DFT results

When SrY2NiO5 (Pnma) is calculated with PET-OMat, harmonic, at constant volume, on a structure that the potential relaxed and DFT didn't, the harmonic phonon heat capacity at 298 K calculated with a machine-learned potential is 188.1 J/(mol K). We ran PET-MAD, harmonic, at constant volume, on a structure that the potential relaxed and DFT didn't on triclinic AgSiTe2 (#2) and found that its harmonic phonon heat capacity at 298 K calculated with a machine-learned potential is 93.6 J/(mol K). We ran a learned potential, harmonic, at constant volume, without any electrons' part, on a structure that the potential relaxed and DFT didn't on monoclinic Ca2Ta2O7 (calcium pyrotantalate) (#12) and found that its harmonic phonon heat capacity at 298 K calculated with a machine-learned potential is 209 J/(mol K). We ran PET-MAD, harmonic, at constant volume, on a structure that the potential relaxed and DFT didn't on tetragonal SrLaCuN2 (#107) and found that its harmonic phonon heat capacity at 298 K calculated with a machine-learned potential is 109.0 J/(mol K). We ran PET-OMat, harmonic, at constant volume, on a structure that the potential relaxed and DFT didn't on trigonal GaCrMoTe4 (#156) and found that its harmonic phonon heat capacity at 298 K calculated with a machine-learned potential is 167.3 J/(mol K). We ran PET-MAD, harmonic, at constant volume, on a structure that the potential relaxed and DFT didn't on Zr6Si (Fmmm) and found that its harmonic phonon heat capacity at 298 K calculated with a machine-learned potential is 164.5 J/(mol K). We ran a learned potential, harmonic, at constant volume, without any electrons' part, on a structure that the potential relaxed and DFT didn't on rhombohedral Sr4Se3 (#166) and found that its harmonic phonon heat capacity at 298 K calculated with a machine-learned potential is 170.1 J/(mol K). We ran PET-MAD, harmonic, at constant volume, on a structure that the potential relaxed and DFT didn't on orthorhombic SrNb2O5 (#65) and found that its harmonic phonon heat capacity at 298 K calculated with a machine-learned potential is 161.6 J/(mol K). We ran PET-MAD, harmonic, at constant volume, on a structure that the potential relaxed and DFT didn't on monoclinic Y2Te2S (#12) and found that its harmonic phonon heat capacity at 298 K calculated with a machine-learned potential is 119.5 J/(mol K). We ran PET-MAD, harmonic, at constant volume, on a structure that the potential relaxed and DFT didn't on CoInF7 (Pnma) and found that its harmonic phonon heat capacity at 298 K calculated with a machine-learned potential is 180.0 J/(mol K). When cubic Ir3Cu5 (#213) is calculated with PET-MAD, harmonic, at constant volume, on a structure that the potential relaxed and DFT didn't, the harmonic phonon heat capacity at 298 K calculated with a machine-learned potential is 189.6 J/(mol K). We ran PET-OMat, harmonic, at constant volume, on a structure that the potential relaxed and DFT didn't on FeInHf2O6 (P21/c) and found that its harmonic phonon heat capacity at 298 K calculated with a machine-learned potential is 199 J/(mol K). We ran PET-MAD, harmonic, at constant volume, on a structure that the potential relaxed and DFT didn't on orthorhombic CsNa2YBi2 (#57) and found that its harmonic phonon heat capacity at 298 K calculated with a machine-learned potential is 146.4 J/(mol K). We ran PET-MAD, harmonic, at constant volume, on a structure that the potential relaxed and DFT didn't on orthorhombic Sr3SnOSe4 (#26) and found that its harmonic phonon heat capacity at 298 K calculated with a machine-learned potential is 211.5 J/(mol K). When orthorhombic Cu2AuGe (#51) is calculated with PET-MAD, harmonic, at constant volume, on a structure that the potential relaxed and DFT didn't, the harmonic phonon heat capacity at 298 K calculated with a machine-learned potential is 95.2 J/(mol K). When Zr3BN5 (Pnma) is calculated with PET-MAD, harmonic, at constant volume, on a structure that the potential relaxed and DFT didn't, the harmonic phonon heat capacity at 298 K calculated with a machine-learned potential is 154.8 J/(mol K). When monoclinic Ni3AlSn (#10) is calculated with PET-MAD, harmonic, at constant volume, on a structure that the potential relaxed and DFT didn't, the harmonic phonon heat capacity at 298 K calculated with a machine-learned potential is 114.5 J/(mol K). We ran a learned potential, harmonic, at constant volume, on a structure that the potential relaxed and DFT didn't on orthorhombic CsLaCdS3 (#63) and found that its harmonic phonon heat capacity at 298 K calculated with a machine-learned potential is 141.0 J/(mol K). We ran PET-MAD, harmonic, at constant volume, on a structure that the potential relaxed and DFT didn't on monoclinic WSi2O7 (#5) and found that its harmonic phonon heat capacity at 298 K calculated with a machine-learned potential is 165 J/(mol K). When orthorhombic FeGeS2 (#21) is calculated with PET-OMat, harmonic, at constant volume, on a structure that the potential relaxed and DFT didn't, the harmonic phonon heat capacity at 298 K calculated with a machine-learned potential is 91.6 J/(mol K). When monoclinic Ge2MoO7 (#14) is calculated with PET-MAD, harmonic, at constant volume, on a structure that the potential relaxed and DFT didn't, the harmonic phonon heat capacity at 298 K calculated with a machine-learned potential is 177 J/(mol K). When orthorhombic Hf2TiN4 (#36) is calculated with PET-MAD, harmonic, at constant volume, on a structure that the potential relaxed and DFT didn't, the harmonic phonon heat capacity at 298 K calculated with a machine-learned potential is 129.5 J/(mol K). When cubic KSrHfWO6 (#216) is calculated with a learned potential, harmonic, at constant volume, without any electrons' part, on a structure that the potential relaxed and DFT didn't, the harmonic phonon heat capacity at 298 K calculated with a machine-learned potential is 201 J/(mol K). When Zn2Ga2O5 (P21) is calculated with PET-MAD, harmonic, at constant volume, on a structure that the potential relaxed and DFT didn't, the harmonic phonon heat capacity at 298 K calculated with a machine-learned potential is 172.8 J/(mol K). We ran a learned potential, harmonic, at constant volume, without any electrons' part, on a structure that the potential relaxed and DFT didn't on monoclinic HfZr2TiPt4 (#6) and found that its harmonic phonon heat capacity at 298 K calculated with a machine-learned potential is 191.2 J/(mol K). When orthorhombic Hf3GeC (#63) is calculated with a learned potential, harmonic, at constant volume, without any electrons' part, on a structure that the potential relaxed and DFT didn't, the harmonic phonon heat capacity at 298 K calculated with a machine-learned potential is 109.5 J/(mol K). When Ba2Y2S5 (P21/m) is calculated with PET-MAD, harmonic, at constant volume, on a structure that the potential relaxed and DFT didn't, the harmonic phonon heat capacity at 298 K calculated with a machine-learned potential is 210.6 J/(mol K). When tetragonal yttrium oxide fluoride (YOF) (#129) is calculated with a learned potential, harmonic, at constant volume, on a structure that the potential relaxed and DFT didn't, the harmonic phonon heat capacity at 298 K calculated with a machine-learned potential is 61.2 J/(mol K). We ran PET-MAD, harmonic, at constant volume, on a structure that the potential relaxed and DFT didn't on SrSnO2 (Pbca) and found that its harmonic phonon heat capacity at 298 K calculated with a machine-learned potential is 85.2 J/(mol K). We ran PET-MAD, harmonic, at constant volume, on a structure that the potential relaxed and DFT didn't on tetragonal W6Ge (#129) and found that its harmonic phonon heat capacity at 298 K calculated with a machine-learned potential is 166.6 J/(mol K). We ran PET-MAD, harmonic, at constant volume, on a structure that the potential relaxed and DFT didn't on orthorhombic ZrSi3 (#51) and found that its harmonic phonon heat capacity at 298 K calculated with a machine-learned potential is 85.6 J/(mol K). We ran a learned potential, harmonic, at constant volume, without any electrons' part, on a structure that the potential relaxed and DFT didn't on trigonal BaLuHO2 (#154) and found that its harmonic phonon heat capacity at 298 K calculated with a machine-learned potential is 94.5 J/(mol K).